Computed values

compound; space group; theory; result
CeTeCl; Pnma; r2SCAN+rVV10; "unit-cell volume (12 atoms) 330.4 Å³; volume per atom 27.53 Å³"
ZnSiO3; Amm2; HSE06; "unit-cell volume 130.7 Å³; number of atoms in the cell 10"
ZnMnO3; R-3; r2SCAN+U; unit-cell volume (hexagonal axes, 30 atoms) 293.1 Å³
Sc2Mn4Ni3C3; C2/c; r2SCAN; "unit-cell volume 543.4 Å³; number of atoms in the cell 48"
NbAu; Pnma; HISS; "unit-cell volume (16 atoms) 279.7 Å³; volume per atom 17.48 Å³"
LaPt4Zn2; I4/mmm; PBEsol; unit-cell volume (14 atoms) 237.8 Å³
U2TiO6; C2/c; r2SCAN+U; unit-cell volume (Z = 4) 459.0 Å³
Mo3Ru; Pm-3n; LAK; "unit-cell volume 127.0 Å³; number of formula units Z 2"
TaW3; Ama2; EAM (force field); "unit-cell volume 272.9 Å³; number of atoms in the cell 16"
Fr2CdTe2; Ibam; PET-MAD-S 1.6 (machine-learned potential); "unit-cell volume 960.3 Å³; number of formula units Z 4"
Y3ScP4; Pm-3m; r2SCAN; unit-cell volume (8 atoms) 176.0 Å³
Cs2PdI6; I4/mmm; MACE-MPA-0 (machine-learned potential); "unit-cell volume (18 atoms) 810.1 Å³; volume per atom 45.00 Å³"
Cd5HgSe4Te2; P3m1; GAM; unit-cell volume (12 atoms) 408.8 Å³
HfTa2; Fd-3m; AM05; unit-cell volume (Z = 8) 464.3 Å³
SrRh3Sn2; P6mm; SOGGA; "unit-cell volume 118.7 Å³; number of formula units Z 1"
Sr24Hf3GeO32; Pm-3m; r2SCAN; unit-cell volume (60 atoms) 1031 Å³